HfSHCl [R3m]
functional: HSE06+D3(BJ)
V/N: 15.7 Å3/atom

Mn-Ni-Ir-Ga compound Mn2Ni3IrGa2 [P-4m2, #115]
functional: DFT-r2SCAN
V/N: 12.6 Å3/atom

HgTlSbTe3 [Cmc2_1, #36]
functional: r²SCAN+rVV10
V/N: 32.1 Å3/atom

GaInS2Se [Cm, #8]
functional: DFT-r2SCAN
V/N: 25.2 Å3/atom